DFT results

[r2SCAN+rVV10] Ba2Nb5O9 (001) (P4/mmm) grown on Cu3NbSe4 (100) (P-43m): minimum atom–atom distance between film and substrate = 1.88 angstrom
[r2SCAN] Au2GaBi (C2/m): plasma frequency ωp = 8.06 eV, vF,rms = 11.8 ×10⁵ m/s, ρ0λ product = 9.29 ×10⁻¹⁶ Ω m², minimum plasma frequency = 7.78 eV, Drude plasma energy (maximum over directions) = 8.21 eV, resistivity scaling figure of merit ρλ for the best axis = 8.96 ×10⁻¹⁶ Ω m²
[r2SCAN+rVV10] trigonal K6TlBr8 (P-31m, trigonal): magnetization M = 0.00 μ_B/atom
[r2SCAN+rVV10] tetragonal KPb2Br5 (I4/mcm, tetragonal) (remark: without LO-TO splitting): top zone-centre optical mode = 148 1/cm